First-principles data

At the PBEsol level, the sodium rhodium fluoride NaRhF6 (R-3) shows a bulk modulus B of 6 GPa.